{"formula": "lutetium digermanate", "sg": "No. 2", "case": "oxygen vacancy (V_O), lattice site 2i, frac. coords [0.04, 0.9, 0.64]", "xc": "DD-RSH-CAM", "remark": "further charges may be stable", "E(2+/0) - E_VBM [eV]": 4.62, "E_CBM - E(2+/0) [eV]": 2.29}
{"formula": "UEr2Cs2S6", "sg": "No. 12", "xc": "r2SCAN+rVV10", "remark": "4f levels left out", "E_above_hull [meV per atom]": 0.0, "density [g/cm³]": 5.08, "net moment of the non-4f electrons [μB per formula unit]": 0.00, "formation energy with SOC [eV/atom]": -2.071}
{"formula": "Ag9Zn2Sn", "sg": "P4/mmm", "xc": "r²SCAN", "perceptual lightness L*": 94, "a*": -3, "b* coordinate in CIELAB colour space": 12, "CIELAB chroma C*": 12}
{"formula": "Zr6RuIr5", "sg": "P2/m", "xc": "r²SCAN", "ρλ figure of merit along the worst transport axis [×10⁻¹⁶ Ω m²]": 17.4}
{"formula": "Hf2Zr3Sb3", "sg": "P63/mcm", "xc": "r²SCAN", "EFG Vzz (Hf) [×10²¹ V/m²]": -8.98, "EFG asymmetry (Hf)": 0.00, "modulus of the hafnium nuclear quadrupole coupling e²Qq/h [MHz]": 732, "max. NQR freq. (Hf) [MHz]": 157, "EFG Vzz (Zr) [×10²¹ V/m²]": -3.09, "EFG asymmetry (Zr)": 0.12}
{"formula": "NbInBaO5", "sg": "No. 15", "xc": "r²SCAN", "average Bader charge of Ba [e]": 1.63, "average Bader charge of In [e]": 1.88, "average Bader charge of Nb [e]": 2.91, "average Bader charge of O [e]": -1.28}
{"formula": "GaNi9Si2", "sg": "No. 123", "xc": "r²SCAN", "ħω_p [eV]": 2.18, "root-mean-square Fermi velocity [×10⁵ m/s]": 1.74, "λ × ρ0 [×10⁻¹⁶ Ω m²]": 21.7, "lowest plasma frequency ωp [eV]": 2.06, "plasma frequency along the direction where it is highest [eV]": 2.25, "ρλ product along the best axis [×10⁻¹⁶ Ω m²]": 20.5}
{"formula": "GaAuZr2", "sg": "No. 123", "xc": "PBEsol", "remark": "without LO-TO splitting", "highest-frequency Γ mode without LO–TO splitting [cm^-1]": 210}
{"formula": "two-layer Ti2PS2 slab", "xc": "r2SCAN+rVV10", "layer-breathing force constant per unit area (Kz) [GPa/nm]": 72.3, "interlayer shear stiffness [GPa/nm]": 20.7, "vdW gap between facing atomic planes [Å]": 2.92}
{"formula": "Mn2N3H5", "sg": "No. 2", "xc": "r2SCAN+rVV10", "elastic shear modulus [GPa]": 25, "tensile modulus [GPa]": 63}
{"formula": "PbF3 (2-1-16) surface", "sg": "No. 148", "case": "atoms: as cut", "xc": "HSE06, as a correction to r2SCAN+rVV10", "surface HSE06 ionization potential [eV]": 10.05, "surface HSE06 electron affinity [eV]": 6.18}
{"formula": "Bi2Sr2O2S3", "sg": "No. 12", "case": "nitrogen-for-oxygen substitution (N_O)", "xc": "r2SCAN with HSE06 band edges", "luminescence band width at 300 K for capture of an electron by the defect with charge 0 [eV]": 0.45}
{"formula": "B", "sg": "P42/nnm", "xc": "r²SCAN", "partial DOS of B 2p states at EF per eV and B atom": 0.26}
{"formula": "AmRbTe2", "sg": "No. 166", "xc": "r2SCAN+rVV10", "Js [T]": 0.45, "degree of spin polarisation at the Fermi energy [%]": 100}
{"formula": "GaInCu2Te4", "sg": "No. 121", "case": "at T = 600 K", "xc": "r2SCAN+rVV10", "median mean free path Λ of thermal energy carriers [nm]": 63, "v_median of heat-carrying phonons [km s⁻¹]": 2.0, "median lifetime of heat-carrying phonons [ps]": 34}
{"formula": "a-Co0.73Hf0.06Si0.05B0.16", "xc": "r²SCAN", "remark": "a learned potential made the glass", "phonon heat capacity Cv(500 K) in the harmonic approximation [J/g·K]": 0.415, "phonon heat capacity Cv(600 K) in the harmonic approximation [J/g·K]": 0.422}
{"formula": "Pb3Cd2O8", "sg": "C2/m", "xc": "r2SCAN+SOC", "energy separation of the spin-split valence bands [meV]": 0.00, "spin-splitting parameter α of the valence band [eV Å]": 0.00, "spin splitting of the conduction band [meV]": 0.00, "conduction-band spin-splitting constant α [eV Å]": 0.00}
{"formula": "Li2Al2SeS3", "sg": "Fmm2", "case": "P1 order with 67% unlike pairs", "xc": "HSE06", "volume per atom [Å³/atom]": 20.2}
{"formula": "Ni3O4", "sg": "No. 65", "case": "at T = 300 K", "xc": "r2SCAN+U", "median group velocity vg of the heat carriers in the most thermally resistive direction [km s⁻¹]": 2.9, "median τph (heat carriers, lowest-κ direction) [ps]": 23}
{"formula": "V5Ge3B", "sg": "No. 193", "case": "neutral vanadium vacancy (Vac_V), 4d (1/3, 2/3, z) with z = 0, V-rich chemical potentials", "xc": "r²SCAN", "E_f (unrelaxed) [eV]": 1.78, "variation of the total magnetic moment [Bohr magnetons]": 1}
{"formula": "MgGaAlSeSTe2", "sg": "P1", "case": "+1.5% biaxial strain in the (010) plane", "xc": "r²SCAN", "strain energy per atom [meV per atom]": 2.607, "avg. in-plane stress (+ = tension) [GPa]": 0.973}
{"formula": "MnCr", "sg": "No. 221", "xc": "r²SCAN", "D(EF) [per eV per atom]": 0.66}
{"formula": "CH4O7P2Pu", "sg": "No. 2", "xc": "r2SCAN+rVV10", "E_above_hull [meV per atom]": 67, "atomisation energy per atom [eV/atom]": 5.08, "density [g/cm³]": 4.50, "formation energy with SOC [eV/atom]": -1.905}
{"formula": "Ti3FeTe6", "sg": "No. 148", "xc": "r2SCAN+SOC", "iron orbital moment m_orb for S ∥ c [Bohr magnetons]": 0.113}